Computed values

[r2SCAN+U+rVV10] Cs₂VCl₆ (I4/mmm): unit-cell volume = 517.0 Å³, number of formula units Z = 2